Computed values

TaNb4Sb2 (space group I4/mmm, no. 139) / r2SCAN+rVV10 / net magnetization 0.0 μ_B/atom